{"compound": "Mg2SiSe4", "space_group": "Fd-3m", "method": "r2SCAN+D3(BJ)", "volume of the unit cell (Z = 8) [Å³]": 1220, "volume per atom [Å³]": 21.79}
{"compound": "AgSbSe", "space_group": "Pnma", "method": "PBEsol", "volume of the conventional unit cell [Å³]": 341.9, "number of atoms in the cell": 12}
{"compound": "Cr3S2 (chromium sulfide)", "space_group": "#139", "method": "r2SCAN+D3(BJ)", "volume of the unit cell [Å³]": 135.1, "number of atoms in the cell": 10, "volume per atom [Å³]": 13.51}
{"compound": "MgZnSe2 (magnesium zinc selenide)", "space_group": "#160", "method": "PBE", "unit cell volume (hexagonal axes) [Å³]": 302.3, "number of formula units Z": 3}
{"compound": "Zr2TiGeO8", "space_group": "#8", "method": "PBEsol", "cell volume V [Å³]": 310.9, "number of formula units Z": 2}
{"compound": "Ag-Pd compound Ag3Pd5", "space_group": "#44", "method": "r2SCAN", "cell volume V [Å³]": 251.8, "number of atoms in the cell": 16}
{"compound": "CdMnS2 (cadmium manganese sulfide)", "space_group": "#25", "method": "PBEsol", "remark": "not the ground state", "unit cell volume (12 atoms) [Å³]": 274.1}
{"compound": "Ni-Pt compound Ni3Pt", "space_group": "#187", "method": "MACE-MPA-0 (machine-learned potential)", "cell volume V [Å³]": 49.94, "number of formula units Z": 1, "volume per atom [Å³]": 12.49}
{"compound": "NiAs-type NbS", "space_group": "#194", "method": "r2SCAN", "cell volume [Å³]": 62.44, "number of formula units Z": 2, "volume per atom [Å³]": 15.61}
{"compound": "Ti-Ni-Al compound TiNiAl2", "space_group": "#26", "method": "PET-OMat-S (machine-learned potential)", "unit cell volume (Z = 2) [Å³]": 115.3, "volume per atom [Å³]": 14.42}
{"compound": "gahnite (ZnAl2O4)", "method": "rigid-ion Morse (force field)", "volume of the unit cell [Å³]": 522.0, "number of formula units Z": 8, "volume per atom [Å³]": 9.322}
{"compound": "AgSiAsTe", "space_group": "I212121", "method": "r2SCAN+rVV10", "volume of the unit cell (16 atoms) [Å³]": 409.9, "volume per atom [Å³]": 25.62}
{"compound": "Hf2Fe2Al", "space_group": "Cmmm", "method": "r2SCAN", "conventional cell volume [Å³]": 165.5, "number of atoms in the cell": 10}
{"compound": "Cr-Pd-Pt compound CrPd4Pt", "space_group": "#47", "method": "r2SCAN", "unit-cell volume [Å³]": 88.80, "number of formula units Z": 1}
{"compound": "SiGe3S8", "space_group": "#121", "method": "HSE06+D3(BJ)", "volume of the unit cell [Å³]": 506.1, "number of formula units Z": 2}
{"compound": "Sc8Te (scandium telluride)", "space_group": "#139", "method": "r2SCAN", "unit cell volume (18 atoms) [Å³]": 432.9}
{"compound": "Cs3Au3SbAs", "space_group": "R-3m", "method": "r2SCAN+rVV10", "cell volume V (hexagonal axes, 48 atoms) [Å³]": 1645, "volume per atom [Å³]": 34.28}
{"compound": "YInCu2O4 (yttrium indium copper oxide)", "space_group": "#10", "method": "PET-OMAD-S (machine-learned potential)", "unit cell volume (8 atoms) [Å³]": 115.1, "volume per atom [Å³]": 14.39}
{"compound": "Sc-Zr-W compound ScZrW4", "space_group": "#216", "method": "LDA", "volume of the unit cell [Å³]": 423.4, "number of formula units Z": 4, "volume per atom [Å³]": 17.64}
{"compound": "NbFeCoSi (niobium iron cobalt silicide)", "space_group": "#216", "method": "MACE-MPA-0 (machine-learned potential)", "unit cell volume (Z = 4) [Å³]": 194.4}
{"compound": "CaV4S8 (calcium vanadium sulfide)", "space_group": "#8", "method": "r2SCAN", "unit-cell volume [Å³]": 535.3, "number of atoms in the cell": 26, "volume per atom [Å³]": 20.59}
{"compound": "AgNiRhCl6", "space_group": "P-31m", "method": "rev-vdW-DF2", "volume of the unit cell [Å³]": 385.6, "number of atoms in the cell": 18}
{"compound": "CuMn4O8 (copper manganese oxide)", "space_group": "#8", "method": "r2SCAN", "unit cell volume (26 atoms) [Å³]": 266.0, "volume per atom [Å³]": 10.23}
{"compound": "hexagonal Gd2O3", "space_group": "#164", "method": "PBEsol", "unit cell volume (Z = 1) [Å³]": 69.25}